Computed values

Q: What does DFT-HSE06 give for β-beryllium chloride?
A: The computed least direct gap is 7.82 eV and the computed band gap with spin-orbit coupling is 7.81 eV.

Q: What does r2SCAN shifted to the HSE06 gap give for LiMgAsO4 in Cmcm?
A: The refractive index at long wavelengths is 1.70, the electronic permittivity is 2.90, the refractive index at 589 nm is 1.72, the birefringence at long wavelengths is 0.031, the birefringence at 589 nm is 0.031 and the Abbe number is 59.